Computed values

CrVMoN3 (#156)
functional: PBEsol
remark: doubtful
cell volume (6 atoms): 53.52 Å³
volume per atom: 8.920 Å³

CaAg2SiSTe3 (#8)
functional: PBEsol
cell volume (16 atoms): 448.3 Å³

LuAuGe (P63mc)
functional: PBE
cell volume (6 atoms): 122.6 Å³
volume per atom: 20.44 Å³

Ge3Si2C3 (P-6m2)
functional: r2SCAN+rVV10
cell volume: 144.0 Å³
number of atoms in the cell: 8
volume per atom: 17.99 Å³